First-principles data

With PBEsol, we obtain for Ti₂VSn intermetallic in P4₂/mmc, #131 a transverse speed of sound in a polycrystal of 1.941 km/s and an elastic Debye temperature of 257.2 K.

Calculations on Zn2ZrO4 in Pbam with PBEsol yield a transverse speed of sound in a polycrystal of 3.176 km/s and an elastic Debye temperature of 467.5 K.